Computed values

## KMgSb [#129]
QSGW with the vertex results
vertex-corrected QSGW band gap: 2.45 eV
vertex-corrected QSGW direct band gap: 2.47 eV